{"formula": "SmMgGa", "sg": "P-62m", "case": "holes", "xc": "HSE06 hybrid DFT", "peak relaxation-time-normalized power factor at 300 K [×10¹⁰ W/(m K² s)]": 1.9, "peak relaxation-time-normalized power factor at 600 K [×10¹⁰ W/(m K² s)]": 5.8, "peak relaxation-time-normalized power factor at 900 K [×10¹⁰ W/(m K² s)]": 8.3}
{"formula": "Ba2PrSbO6", "sg": "Fm-3m", "case": "holes", "xc": "HSE06 hybrid DFT", "peak relaxation-time-normalized power factor at 300 K [×10¹⁰ W/(m K² s)]": 34, "peak relaxation-time-normalized power factor at 600 K [×10¹⁰ W/(m K² s)]": 60, "peak relaxation-time-normalized power factor at 900 K [×10¹⁰ W/(m K² s)]": 73}
{"formula": "monoclinic Sc2S3", "sg": "C2/c", "case": "hole transport", "xc": "r2SCAN with spin–orbit coupling", "peak relaxation-time-normalized power factor at 300 K [×10¹⁰ W/(m K² s)]": 10, "peak relaxation-time-normalized power factor at 600 K [×10¹⁰ W/(m K² s)]": 30, "peak relaxation-time-normalized power factor at 900 K [×10¹⁰ W/(m K² s)]": 46}
{"formula": "monoclinic Ge3Se2S", "sg": "C2/m", "case": "n-type carriers", "xc": "r2SCAN with spin–orbit coupling", "remark": "The undoped crystal's own electrons and holes change the coefficient by 10 μV/K or more up to 10¹⁹ per cm³ at 300 K, up to 10¹⁹ at 600 K and up to 10²⁰ at 900 K, and the second set's often at heavier doping and lower temperature too. Those values, of which some even have their sign reversed, hang on the overlap, and on giving electrons and holes the same relaxation time. r2SCAN can close a real gap. HSE06 gives these bands a gap of 0.15 eV", "(S²σ/τ)_max at T = 300 K subject to abs(S) ≥ 100 μV/K [×10¹⁰ W/(m K² s)]": 13, "(S²σ/τ)_max at T = 600 K subject to abs(S) ≥ 100 μV/K [×10¹⁰ W/(m K² s)]": 60}
{"formula": "tetragonal AuInTe2", "sg": "I-42m", "case": "hole transport", "xc": "r2SCAN with spin–orbit coupling", "peak relaxation-time-normalized power factor at 300 K [×10¹⁰ W/(m K² s)]": 22, "peak relaxation-time-normalized power factor at 600 K [×10¹⁰ W/(m K² s)]": 37, "peak relaxation-time-normalized power factor at 900 K [×10¹⁰ W/(m K² s)]": 42}
{"formula": "rhombohedral Nb2Ru3Ge2", "sg": "R3m", "case": "hole transport", "xc": "r2SCAN with spin–orbit coupling", "remark": "The undoped crystal's own electrons and holes change the coefficient by 10 μV/K or more up to 10¹⁸ per cm³ at 300 K, up to 10¹⁹ at 600 K and up to 10²⁰ at 900 K, and the second set's often at heavier doping and lower temperature too. Those values, of which some even have their sign reversed, hang on the gap, and on giving electrons and holes the same relaxation time. HSE06 gives these bands a gap of 0.69 eV", "peak relaxation-time-normalized power factor at 300 K [×10¹⁰ W/(m K² s)]": 13, "peak relaxation-time-normalized power factor at 600 K [×10¹⁰ W/(m K² s)]": 37, "peak relaxation-time-normalized power factor at 900 K [×10¹⁰ W/(m K² s)]": 68}
{"formula": "orthorhombic Bi2CuScS5", "sg": "Cmc2_1", "case": "n-type carriers", "xc": "r2SCAN with spin–orbit coupling", "remark": "The undoped crystal's own electrons and holes change the coefficient by 10 μV/K or more up to 10¹⁹ per cm³ at 900 K, and the second set's often at heavier doping and lower temperature too. Those values hang on the gap, and on giving electrons and holes the same relaxation time. r2SCAN usually makes a gap too narrow", "peak relaxation-time-normalized power factor at 300 K [×10¹⁰ W/(m K² s)]": 9.3, "peak relaxation-time-normalized power factor at 600 K [×10¹⁰ W/(m K² s)]": 20, "peak relaxation-time-normalized power factor at 900 K [×10¹⁰ W/(m K² s)]": 24}
{"formula": "trigonal ordered Cd0.5Zn0.5Se0.5S0.5", "sg": "P3m1", "case": "hole transport", "xc": "r2SCAN with spin–orbit coupling", "remark": "The undoped crystal's own electrons and holes change the coefficient by 10 μV/K or more up to 10¹⁸ per cm³ at 900 K, and the second set's often at heavier doping and lower temperature too. Those values hang on the gap, and on giving electrons and holes the same relaxation time. r2SCAN usually makes a gap too narrow. HSE06 gives these bands a gap of 1.53 eV", "(S²σ/τ)_max at T = 300 K subject to abs(S) ≥ 100 μV/K [×10¹⁰ W/(m K² s)]": 4.0, "(S²σ/τ)_max at T = 600 K subject to abs(S) ≥ 100 μV/K [×10¹⁰ W/(m K² s)]": 17}
{"formula": "orthorhombic ε-Ga2O3", "case": "n-type carriers", "xc": "HSE06 with spin–orbit coupling", "peak relaxation-time-normalized power factor at 300 K [×10¹⁰ W/(m K² s)]": 2.1, "peak relaxation-time-normalized power factor at 600 K [×10¹⁰ W/(m K² s)]": 6.0, "peak relaxation-time-normalized power factor at 900 K [×10¹⁰ W/(m K² s)]": 11}
{"formula": "trigonal CsAl(SO4)2", "sg": "P-3m1", "case": "hole transport", "xc": "HSE06 with spin–orbit coupling", "peak relaxation-time-normalized power factor at 300 K [×10¹⁰ W/(m K² s)]": 29, "peak relaxation-time-normalized power factor at 600 K [×10¹⁰ W/(m K² s)]": 33, "peak relaxation-time-normalized power factor at 900 K [×10¹⁰ W/(m K² s)]": 32}
{"formula": "cubic Sr2FeH6", "sg": "Fm-3m", "case": "hole transport", "xc": "r2SCAN with spin–orbit coupling", "remark": "The undoped crystal's own electrons and holes change the coefficient by 10 μV/K or more up to 10¹⁸ per cm³ at 900 K, and the second set's often at heavier doping and lower temperature too. Those values hang on the gap, and on giving electrons and holes the same relaxation time. r2SCAN usually makes a gap too narrow. HSE06 gives these bands a gap of 3.68 eV; The holes are so heavy that they may hop rather than move in bands, which the calculation assumes", "peak relaxation-time-normalized power factor at 300 K [×10¹⁰ W/(m K² s)]": 6.6, "peak relaxation-time-normalized power factor at 600 K [×10¹⁰ W/(m K² s)]": 7.9, "peak relaxation-time-normalized power factor at 900 K [×10¹⁰ W/(m K² s)]": 8.0}
{"formula": "rhombohedral Cu4SnP10", "sg": "R3m", "case": "n-type carriers", "xc": "HSE06 with spin–orbit coupling", "peak relaxation-time-normalized power factor at 300 K [×10¹⁰ W/(m K² s)]": 11, "peak relaxation-time-normalized power factor at 600 K [×10¹⁰ W/(m K² s)]": 36, "peak relaxation-time-normalized power factor at 900 K [×10¹⁰ W/(m K² s)]": 63}
{"formula": "AgSnAsTe3", "sg": "P21/m", "case": "holes", "xc": "HSE06 with spin–orbit coupling", "peak relaxation-time-normalized power factor at 300 K [×10¹⁰ W/(m K² s)]": 19, "peak relaxation-time-normalized power factor at 600 K [×10¹⁰ W/(m K² s)]": 31, "peak relaxation-time-normalized power factor at 900 K [×10¹⁰ W/(m K² s)]": 39}
{"formula": "rhombohedral BaSnF6", "sg": "R-3", "case": "hole transport", "xc": "HSE06 with spin–orbit coupling", "remark": "The holes are so heavy that they may hop rather than move in bands, which the calculation assumes", "peak relaxation-time-normalized power factor at 300 K [×10¹⁰ W/(m K² s)]": 17, "peak relaxation-time-normalized power factor at 600 K [×10¹⁰ W/(m K² s)]": 19, "peak relaxation-time-normalized power factor at 900 K [×10¹⁰ W/(m K² s)]": 19}
{"formula": "tetragonal Ba3Hf2O7", "sg": "I4/mmm", "case": "n-type carriers", "xc": "r2SCAN with spin–orbit coupling", "peak relaxation-time-normalized power factor at 300 K [×10¹⁰ W/(m K² s)]": 12, "peak relaxation-time-normalized power factor at 600 K [×10¹⁰ W/(m K² s)]": 31, "peak relaxation-time-normalized power factor at 900 K [×10¹⁰ W/(m K² s)]": 49}
{"formula": "tetragonal Sr4SbPO", "sg": "I4mm", "case": "hole transport", "xc": "HSE06 with spin–orbit coupling", "peak relaxation-time-normalized power factor at 300 K [×10¹⁰ W/(m K² s)]": 5.8, "peak relaxation-time-normalized power factor at 600 K [×10¹⁰ W/(m K² s)]": 14, "peak relaxation-time-normalized power factor at 900 K [×10¹⁰ W/(m K² s)]": 25}
{"formula": "orthorhombic BaAlH5", "sg": "Pna2_1", "case": "n-type carriers", "xc": "HSE06 with spin–orbit coupling", "peak relaxation-time-normalized power factor at 300 K [×10¹⁰ W/(m K² s)]": 26, "peak relaxation-time-normalized power factor at 600 K [×10¹⁰ W/(m K² s)]": 51, "peak relaxation-time-normalized power factor at 900 K [×10¹⁰ W/(m K² s)]": 64}
{"formula": "Cu6TaVS8", "sg": "P-4m2", "case": "electrons", "xc": "r2SCAN with spin–orbit coupling", "remark": "The undoped crystal's own electrons and holes change the coefficient by 10 μV/K or more up to 10¹⁸ per cm³ at 900 K, and the second set's often at heavier doping and lower temperature too. Those values hang on the gap, and on giving electrons and holes the same relaxation time. r2SCAN usually makes a gap too narrow. HSE06 gives these bands a gap of 2.14 eV", "peak relaxation-time-normalized power factor at 300 K [×10¹⁰ W/(m K² s)]": 7.6, "peak relaxation-time-normalized power factor at 600 K [×10¹⁰ W/(m K² s)]": 12, "peak relaxation-time-normalized power factor at 900 K [×10¹⁰ W/(m K² s)]": 12}
{"formula": "orthorhombic Ba2ZnBiSb", "sg": "Cmc2_1", "case": "hole transport", "xc": "r2SCAN with spin–orbit coupling", "remark": "The undoped crystal's own electrons and holes change the coefficient by 10 μV/K or more up to 10¹⁸ per cm³ at 300 K, up to 10¹⁹ at 600 K and up to 10¹⁹ at 900 K, and the second set's often at heavier doping and lower temperature too. Those values, of which some even have their sign reversed, hang on the gap, and on giving electrons and holes the same relaxation time. r2SCAN usually makes a gap too narrow. HSE06 gives these bands a gap of 0.25 eV", "peak relaxation-time-normalized power factor at 300 K [×10¹⁰ W/(m K² s)]": 2.9, "peak relaxation-time-normalized power factor at 600 K [×10¹⁰ W/(m K² s)]": 9.4, "peak relaxation-time-normalized power factor at 900 K [×10¹⁰ W/(m K² s)]": 15}
{"formula": "tetragonal CdBeTe2", "sg": "I-42d", "case": "n-type carriers", "xc": "r2SCAN with spin–orbit coupling", "(S²σ/τ)_max at T = 300 K subject to abs(S) ≥ 100 μV/K [×10¹⁰ W/(m K² s)]": 12}
{"formula": "double perovskite NaBa2ReO6", "case": "hole transport", "xc": "r2SCAN with spin–orbit coupling", "peak relaxation-time-normalized power factor at 300 K [×10¹⁰ W/(m K² s)]": 34, "peak relaxation-time-normalized power factor at 600 K [×10¹⁰ W/(m K² s)]": 50, "peak relaxation-time-normalized power factor at 900 K [×10¹⁰ W/(m K² s)]": 53}
{"formula": "orthorhombic Ag2S", "sg": "P2_12_12_1", "case": "n-type carriers", "xc": "r2SCAN with spin–orbit coupling", "remark": "The undoped crystal's own electrons and holes change the coefficient by 10 μV/K or more up to 10¹⁹ per cm³ at 300 K, up to 10¹⁹ at 600 K and up to 10²⁰ at 900 K, and the second set's often at heavier doping and lower temperature too. Those values hang on the overlap, and on giving electrons and holes the same relaxation time. r2SCAN can close a real gap. HSE06 gives these bands a gap of 0.11 eV", "peak relaxation-time-normalized power factor at 300 K [×10¹⁰ W/(m K² s)]": 2.5, "peak relaxation-time-normalized power factor at 600 K [×10¹⁰ W/(m K² s)]": 5.4, "peak relaxation-time-normalized power factor at 900 K [×10¹⁰ W/(m K² s)]": 8.5}
{"formula": "hexagonal BaZrSe3", "sg": "P63/mmc", "case": "electrons", "xc": "r2SCAN with spin–orbit coupling", "remark": "The undoped crystal's own electrons and holes change the coefficient by 10 μV/K or more up to 10¹⁹ per cm³ at 300 K, up to 10²⁰ at 600 K and up to 10²⁰ at 900 K, and the second set's often at heavier doping and lower temperature too. Those values, of which some even have their sign reversed, hang on the gap, and on giving electrons and holes the same relaxation time. r2SCAN can close a real gap. HSE06 gives these bands a gap of 0.02 eV", "peak relaxation-time-normalized power factor at 300 K [×10¹⁰ W/(m K² s)]": 7.6, "peak relaxation-time-normalized power factor at 600 K [×10¹⁰ W/(m K² s)]": 20, "peak relaxation-time-normalized power factor at 900 K [×10¹⁰ W/(m K² s)]": 27}
{"formula": "rhombohedral InF3", "sg": "R-3c", "case": "hole transport", "xc": "HSE06 with spin–orbit coupling", "peak relaxation-time-normalized power factor at 300 K [×10¹⁰ W/(m K² s)]": 33}